Computed values

formula, space group, case, theory, lowest optical phonon frequency at Γ (imaginary shown as negative) [cm^-1]
As3Ga2In2Sb, "P3m1, #156", "(0001) biaxial strain, ε_∥ = +1%, ε_⊥ = 0", r²SCAN, 31.76